First-principles data

## ZrPt₂In₇ (space group I4/mmm), neutral missing indium atom
r²SCAN results
total magnetic moment difference (cell with one vacancy minus perfect cell): 0.00 μ_B

## La₄N₂S₃ (space group Pnnm), neutral missing lanthanum atom
r²SCAN results
total magnetic moment difference (cell with one vacancy minus perfect cell): 1 μ_B

## Pb₃ZrTi₂O₉ (space group Pmm2), neutral missing oxygen atom
r²SCAN results
total magnetic moment difference (cell with one vacancy minus perfect cell): 0.00 μ_B

## FeRh₂Zn (space group I4/mmm), neutral missing iron atom
r²SCAN results
total magnetic moment difference (cell with one vacancy minus perfect cell): -2.88 μ_B

## Ga4TiO8 (space group C2/m), neutral O vacancy
HSE06 results
total magnetic moment difference (cell with one vacancy minus perfect cell): 0.00 μ_B

## Hf₂TiN₂ (space group Immm), neutral missing nitrogen atom
r²SCAN results
total magnetic moment difference (cell with one vacancy minus perfect cell): 0.00 μ_B

## Sc₄AlN₃ (space group P6₃/mmc), neutral missing nitrogen atom
r²SCAN results
total magnetic moment difference (cell with one vacancy minus perfect cell): 0.00 μ_B

## SrNd₂Os₃Si₉ (space group Cm), neutral missing neodymium atom
r²SCAN results
remark: 4f moments left out
total magnetic moment difference (cell with one vacancy minus perfect cell): 0.00 μ_B

## Bi4Ti3O12 (space group I-43d), neutral O vacancy
r²SCAN results
total magnetic moment difference (cell with one vacancy minus perfect cell): 0.00 μ_B

## Bi₅TiNbWO₁₅ (space group C2), neutral missing oxygen atom
r²SCAN results
total magnetic moment difference (cell with one vacancy minus perfect cell): 0.00 μ_B